Simulation summary

- monoclinic Ru2Gd5O12 [C2/m, No. 12], Ru 3d photoelectron line, reference: ruthenium, in space group 194: r²SCAN initial-state contribution to the binding energy shift 0.92 eV